BaV10O17 (space group #15) by r²SCAN+U -> net magnetization 0.38 T
SrAg2BiF8 (space group #2) by r2SCAN -> net magnetization 0.064 T, spin polarization ratio at the Fermi level -100 %
Ra2CuCl6 (space group P21/c) by r²SCAN+U+rVV10 -> net magnetization 0.045 T
Sr6Cu2In (space group #71) by r2SCAN -> net magnetization 0.015 T, spin polarization ratio at the Fermi level -16 %
MnCu2Al3 (space group #123) by r2SCAN -> net magnetization 0.43 T, spin polarization ratio at the Fermi level -23 %
CoNi2Pd (space group #123) by r2SCAN -> net magnetization 0.90 T, spin polarization ratio at the Fermi level -65 %
Rb3TiF8 (space group #63) by r2SCAN -> net magnetization 0.051 T
Mn3FeCo4 (space group P4/mmm) by r2SCAN -> net magnetization 2.17 T, spin polarization ratio at the Fermi level 79 %